hexagonal BF<sub>3</sub> (P6<sub>3</sub>/m), scheme: MBD, parts: molecules; HSE06+TS (on r2SCAN+D3's structures); lattice energy at the HSE06+TS level: 21.4 kJ mol⁻¹